Simulation summary

Crystal & Space group & Method & Formation energy per atom [eV per atom] \\
\hline
Na4P4O8N4H4·2H2O & C2/c & r²SCAN & -1.54 \\